r2SCAN gives Eu2BiInO7 (Imma) a shortest Bi–O bond length of 2.08 Å, a shortest In–O bond length of 2.15 Å and a shortest Eu–O bond length of 2.27 Å.